[r2SCAN+U] Co₂P₅O₁₅ (#13): N(E_F) = 0.22 per eV per atom
[r2SCAN+U shifted to the HSE06 gap] Ba2BiCoO6 (I4/mmm): computed energy difference ΔE (absorption onset minus band gap) = 0.20 eV, direct optical absorption onset E_onset at 10 μm⁻¹ = 2.36 eV, direct-transition absorption coefficient α(589 nm) = 6.1 per μm, ideal solar cell efficiency η (thickness L = 0.5 μm, direct absorption) = 24.8 %
[r2SCAN+U] Li₄MnF₇ (#2): effective mass of electrons = 11.00 m₀
[r2SCAN+U and HSE06] Ga₂AlCrO₆ (#146): elastic stiffness C11 = 427 GPa, elastic stiffness C12 = 174 GPa, elastic stiffness C13 = 143 GPa, elastic stiffness C33 = 389 GPa, elastic stiffness C44 = 116 GPa, elastic stiffness C14 = 11.2 GPa